First-principles data

Formula; Symmetry; System; Functional; Remark; Result
LaBi₃Se₆; P2₁/m; Hᵢ defect; DD-RSH-CAM; -; "transition level above valence band (+1/-1) 1.20 eV; transition level below conduction band (+1/-1) 0.39 eV"
PaPdP₂; I4/mmm; -; r²SCAN; -; states at the Fermi level 0.30 per eV per atom
CsLaO₂; P6₃/mmc; -; r²SCAN; -; electron effective mass 0.57 m_e
AgZnInSe₃; Cm; -; evGW0@r²SCAN; -; calculated band gap 0.79 eV
MgCo₄P₁₂O₃₆; P1; -; HSE; -; sizes of the largest moments within atomic spheres (Co) 3.21 μB
LiHBrCl; Cm; -; r²SCAN+rVV10 shifted to the HSE06 gap; -; "refractive index at 589 nm (along b) 1.60; refractive index at 589 nm (nearly perpendicular to the bc plane) 1.61; refractive index at 589 nm (at 4° from c) 1.79"
Y₆C₄Te; Cmcm; -; r²SCAN; -; formation energy -0.63 eV/atom
P42/mnm ZnF2(110) on Pnnm PtO2(110); -; -; r²SCAN+rVV10 with HSE06 band edges; -; "valence offset (film less substrate) -2.43 eV; conduction offset (film less substrate) 1.61 eV"
HfV₃O₉(110) surface; P2₁/c; on: anion; r²SCAN+U; -; adsorption energy of H on an anion -1.01 eV
La2Ni3GaSi4; P-4m2; -; r²SCAN; -; "states at the Fermi level per eV per atom of its element (La 5d) 0.47; states at the Fermi level per eV per atom of its element (La 4f) 0.079; states at the Fermi level per eV per atom of its element (Ni 3d) 0.39; states at the Fermi level per eV per atom of its element (Ga 4s) 0.039; states at the Fermi level per eV per atom of its element (Ga 4p) 0.12; states at the Fermi level per eV per atom of its element (Si 3p) 0.25"
Ga₂SiSe; I-42d; V(Ga) defect; r²SCAN with HSE06 band edges; -; emission width at 300 K (hole capture at charge -2) 0.31 eV
CoSn-type FeSn; -; elements: metals; r²SCAN; -; energy of the cheapest swap of two unlike atoms 2.03 eV
Pt₇Al; Fm-3m; -; DFT-LDA; doubtful: it includes the strain energy of another functional's geometry; formation energy -0.33 eV/atom
I41/amd YSi2(001) on Fm-3m BaO(100); -; -; r²SCAN+rVV10; -; "shortest distance across 1.85 Å; interface dipole 3.59 eV"
LuYO₂(O₂); Cm; Cl(O) defect, 2a (0.59, 0, 0.78); DD-RSH-CAM; -; "transition level above valence band (+1/0) 3.20 eV; transition level below conduction band (+1/0) 4.22 eV; transition level above valence band (0/-1) 3.85 eV; transition level below conduction band (0/-1) 3.56 eV"
La₃IrSn₃; C2/m; -; r²SCAN; -; states at the Fermi level 0.62 per eV per atom
VCrIr3Mn3; P-6m2; +1% uniaxial strain along [11-20]; SevenNet-l3i5 (machine-learned potential); -; lowest optical phonon at the zone centre (negative if imaginary) -36.66 cm⁻¹
MnZrTiSe4; Cm; -; r²SCAN; -; magnetic moment 0.43 μB/atom
SrGa; Cmcm; -; r²SCAN; -; resistivity times mean free path along worst axis 29.2 ×10⁻¹⁶ Ω m²
tin monosulfide/germanium monosulfide vdW heterojunction; -; -; HSE06 with r²SCAN's spin-orbit shift; -; "calculated lower sheet's gap 2.380 eV; calculated upper sheet's gap 2.126 eV"
LiIr₅Be₆; Immm; -; r²SCAN; -; "mean Bader basin volume (Li) 2.8 Å³; mean Bader basin volume (Ir) 22.6 Å³; mean Bader basin volume (Be) 2.0 Å³"
Nb₉WO₂₅; C2; -; HSE; -; electron effective mass 0.80 m_e
Ca₄Pt₃; R-3m; -; r²SCAN; -; formation energy -0.90 eV/atom
UWO₅; P222₁; -; r²SCAN; -; "density 8.41 g/cm³; energy above competing phases 4 meV/atom; cohesive energy 6.85 eV/atom"
Li₃CoO₃; P-1; -; HSE; -; "sizes of the largest moments within atomic spheres (Co) 2.83 μB; sizes of the largest moments within atomic spheres (O) 0.32 μB"
LaNiSb; P6₃/mmc; -; r²SCAN; -; "states at the Fermi level per eV per atom of its element (La 5d) 0.53; states at the Fermi level per eV per atom of its element (La 4f) 0.039; states at the Fermi level per eV per atom of its element (Ni 3d) 0.20; states at the Fermi level per eV per atom of its element (Sb 5s) 0.002; states at the Fermi level per eV per atom of its element (Sb 5p) 0.12"
Ca₃Ga₂Ge₂(010) surface; Immm; 8.9 Å thick film; GGA-PBEsol; -; work function 3.52 eV
PdCuZn₄; C2/m; -; DFT-LDA; -; volume 12.6 Å³/atom
Au₆Zn₂In; C2/m; -; r²SCAN; -; states at the Fermi level 0.27 per eV per atom
CsCaHF₂; P4/mmm; -; r²SCAN; -; "electron mass (in the ab plane) 0.72 m_e; electron mass (along c) 1.1 m_e"
Hf5Si3 on Si(110), with segregated In; -; -; r²SCAN; -; interface energy 1.07 J/m²
Tb₃ReB₇; Cmcm; -; r²SCAN; -; "mean Bader charge (Tb) 1.54 e; mean Bader charge (Re) 0.30 e; mean Bader charge (B) -0.70 e"